Calculated properties

Crystal	Space group	Theory	Result
Li2BaMg2Ge2	R-3m	r2SCAN+rVV10	bulk elastic modulus 41 GPa
Na3NiPd3O8	C2/m	r2SCAN+U shifted to the HSE06 gap	refractive index approximately perpendicular to (001) at a wavelength of 589 nm 2.35; refractive index at 589 nm for light polarized along b 2.83; n(589 nm) at 6° from the a axis 3.18